Simulation summary

crystal	space group	system	theory	remark	result
TaCo2B4	Immm, orthorhombic	-	r2SCAN meta-GGA	-	N(EF) with SOC 0.25 per eV per atom; SOC-corrected cohesive energy 6.41 eV/atom
ScAgSn	F-43m, cubic	-	r2SCAN meta-GGA	-	plasma frequency 1.05 eV; root-mean-square Fermi velocity 2.68 ×10⁵ m/s; electrical resistivity times electron MFP 126 ×10⁻¹⁶ Ω m²
HfGa2	Cmcm, orthorhombic	-	HSE06 hybrid DFT	-	lowest zone-center optical phonon frequency (negative if imaginary) 66.22 cm⁻¹
Ba3Mg6Pt3Ag2Au	Fmm2, orthorhombic	+1.5% isotropic strain within the (010) plane	HSE12s	doubtful: the average over energy may be far from the value at the Fermi level itself, and can even change the other way	DOS within ~0.4 eV of EF 0.387 states/eV per atom
Cs2ZrBi2	Ibam, orthorhombic	-	r2SCAN+rVV10	-	me* (DOS) 4.3 m0; CB effective density of states at room temperature 2.2e+20 cm^-3; energy offset of the second conduction band from the first 0.02 eV; mh 0.35 m0; hole DOS effective mass 0.65 m0; effective valence band density of states (300 K) 1.3e+19 cm^-3
Na2Ag2CuCl6	C2/m, monoclinic	-	r2SCAN meta-GGA	-	V/N 22.3 Å^3/atom
MgS/Zn0.375Mg0.625S0.5625Te0.4375 on a (110) GaAs substrate	-	-	HSE06+SOC	-	conduction band step from MgS to Zn0.375Mg0.625S0.5625Te0.4375 -0.145 eV; valence band step from Zn0.375Mg0.625S0.5625Te0.4375 to MgS -1.88 eV; computed band gap of MgS 4.53 eV; computed band gap of Zn0.375Mg0.625S0.5625Te0.4375 2.51 eV
C17H11Cl6NO4	P-1, triclinic	-	r2SCAN+rVV10	-	average partial charge on carbon by Bader partitioning 0.37 e; average partial charge on hydrogen by Bader partitioning 0.08 e; average partial charge on oxygen by Bader partitioning -1.18 e; average partial charge on nitrogen by Bader partitioning -1.30 e; average partial charge on chlorine by Bader partitioning -0.21 e
Mg2Rh4GaGe	P4/mmm, tetragonal	-	r2SCAN meta-GGA	-	average partial charge on magnesium by Bader partitioning 1.61 e; average partial charge on rhodium by Bader partitioning -0.98 e; average partial charge on gallium by Bader partitioning 0.45 e; average partial charge on germanium by Bader partitioning 0.24 e
NaAuO2	Cmcm	-	HSE06 hybrid DFT	-	HSE06 lattice thermal conductivity in the a direction at room temperature from the phonon BTE 34.48 W/(m·K); κph,b (300 K, HSE06 BTE) 2.37 W/(m·K); c-axis κl at room temperature obtained by solving the BTE at the HSE06 level 3.06 W/(m·K); Λ50 at room temperature (phonon BTE, HSE06) 34.5 nm; direction-averaged LTC in the isotopically pure limit at room temperature (phonon BTE at the HSE06 level) 13.32 W/(m·K); Γ_4ph/Γ_total of heat-carrying modes (300 K, BTE, HSE06) 13.2 %
Y3Cu2Ga9	Immm, orthorhombic	-	r2SCAN meta-GGA	-	CIE L* 82; color coordinate a* -1; CIELAB yellow-blue coordinate b* 3; colour coordinate C* (CIELAB) 3
Sr2Pt3AgSb4	P-4m2, tetragonal	-	r2SCAN meta-GGA	-	Vzz(Sr) 1.23 ×10²¹ V/m²; quadrupole asymmetry parameter for strontium 0.93; Sr quadrupolar coupling magnitude 9.10 MHz; highest Sr NQR frequency 1.40 MHz; Vzz(Ag) -2.11 ×10²¹ V/m²; quadrupole asymmetry parameter for silver 0.00
MgYPdAg	F-43m, cubic	-	r2SCAN meta-GGA	-	V/N 20.0 Å^3/atom
VPt3	P63/mmc	-	r2SCAN meta-GGA	-	B0 260 GPa
Hg3Al2Se6	R3, rhombohedral	-	r2SCAN+rVV10	-	V/N 27.1 Å^3/atom
Zr4ZnGa	P4/mcc, tetragonal	-	r2SCAN meta-GGA	-	reflectance at 450 nm 55 %; reflectance at 550 nm 56 %; reflectance at 633 nm 54 %; reflectance at 650 nm 53 %
AgLiHgSiS4	I-4, tetragonal	-	GGA-PBEsol	-	V/N 20.9 Å^3/atom
Pa2I8Cl	C2/m	-	r2SCAN+rVV10	-	effective mass of holes at 2° to the c-axis 6.3 m0
NaMnNpBr6	P-31c, trigonal	-	r2SCAN+U+rVV10	-	energy above the ground-state hull 49 meV/atom; density ρ 4.74 g/cm³; formation energy per atom including spin-orbit coupling -1.605 eV/atom
NdBiO2Te	P2_1/m, monoclinic	-	HSE06 hybrid DFT	-	onset energy of strong light absorption (abs. coeff. 10/μm) 2.644 eV; optical reflectivity at a wavelength of 589 nm 25.10 %; refractive index n (λ = 589 nm) 3.008; optical extinction coefficient at a wavelength of 589 nm 0.000; refractive index n (λ = 193 nm) 2.506; optical extinction coefficient at a wavelength of 193 nm 2.283
LaCu7O12	Im-3, cubic	-	r2SCAN meta-GGA	-	single-crystal elastic constant C11 339 GPa; single-crystal elastic constant C12 133 GPa; single-crystal elastic constant C44 91.1 GPa
LuBi3O6	R-3	interstitial O, in the growth that favours it most	r2SCAN with HSE06 band edges	further charges may be stable	defect formation energy at the valence band maximum (q = 0) 1.08 eV; defect formation energy at the valence band maximum (q = -2) 3.42 eV
ScCuAu3Sn	R3m, rhombohedral	-	LDA (VWN)	doubtful: it includes the strain energy of another functional's geometry	ScCu4Sn–ScAu4Sn mixing energy (F-43m endmembers as reference) -33.44 meV/atom
HgMg3S2Te2	Cm, monoclinic	-	GGA-PBEsol	-	formation enthalpy -0.88 eV/atom